With DFT (r2SCAN), we obtain for BiCd$_2$SbO$_6$ (space group R$\bar{3}$) a harmonic average of the effective mass of holes over crystal directions of 1.346 m0.
With DFT (r2SCAN), we obtain for In$_4$SiO$_8$ (space group C2/m) (at 8 GPa) (remark: doubtful) a harmonic average of the effective mass of holes over crystal directions of 3.737 m0.
With GLLB-SC, we obtain for Zr$_2$N$_2$O (space group I4/mmm) (+2% (100) biaxial strain) (remark: doubtful) a harmonic average of the effective mass of holes over crystal directions of 0.851 m0.
With DFT (r2SCAN), we obtain for Sr4CaTe5 (space group R-3m) (on the lattice of Ba4CaTe5) a harmonic average of the effective mass of holes over crystal directions of 0.421 m0.
Calculations on rocksalt cesium fluoride with WC yield a harmonic average of the effective mass of holes over crystal directions of 1.869 m0.
Calculations on MgSiN2 (space group Cm) (on the lattice of MgGeN2) with vdW-DF-cx (remark: doubtful) yield a harmonic average of the effective mass of holes over crystal directions of 1.424 m0.
With DFT (r2SCAN), we obtain for ordered Rb$_{0.5}$Cs$_{0.25}$K$_{0.25}$AgS (space group C2/m) a harmonic average of the effective mass of holes over crystal directions of 0.263 m0.
Calculations on InGa2Al3P6 (space group P3m1) with DFT (PBEsol) yield a harmonic average of the effective mass of holes over crystal directions of 0.363 m0, a Voigt–Reuss–Hill shear modulus of 43.56 GPa, a VRH Young's modulus of 111.0 GPa, a single-crystal elastic constant C11 of 144.9 GPa and a single-crystal elastic constant C12 of 55.63 GPa.
With DFT (r2SCAN), we obtain for ordered ZnSe$_{0.4}$Te$_{0.6}$ (space group I$\bar{4}$m2) a harmonic average of the effective mass of holes over crystal directions of 0.259 m0.
With TASK, we obtain for ScIn2N3 (space group P-3m1) a harmonic average of the effective mass of holes over crystal directions of 0.376 m0.
Calculations on BAl$_4$As$_4$Sb (space group I$\bar{4}$m2) with DFT (r2SCAN) yield a harmonic average of the effective mass of holes over crystal directions of 0.372 m0, a Voigt–Reuss–Hill shear modulus of 45.95 GPa, a VRH Young's modulus of 115.0 GPa, a single-crystal elastic constant C11 of 142.3 GPa and a single-crystal elastic constant C12 of 28.29 GPa.
With mBJ, we obtain for InO (indium monoxide) (space group Immm) a harmonic average of the effective mass of holes over crystal directions of 0.394 m0.